DFT results

r²SCAN+rVV10 predicts that InYbCsSe3 (space group No. 63) has a current spin polarization of 14 %. r2SCAN predicts that Sc2Eu3O7 (space group No. 36) has a current spin polarization of 63 %.